Simulation summary

rocksalt manganese(II) oxide (Fm-3m) (lattice parameters and atomic positions from r2SCAN+U) was studied in GLLB-SC, where its theoretical energy band gap equals 3.63 eV. In the lab, MnO (Fm-3m) shows a band gap of 3.6 eV (298 K).

Ce3Sn5 (Cmcm) was studied in r²SCAN, where its Fermi-level density of states equals 0.82 per eV per atom.